Simulation summary

tetragonal Hf5CoRh4 (P4/mmm, #123) was studied in DFT (r2SCAN), where its absolute value of the spin moment μ_S at the Co site (SOC included) equals 1.64 μB.
Within RS-DDH, cubic Sr3GeO5 (P-43m, #215) is found to have a calculated E_g (direct) of 4.854 eV.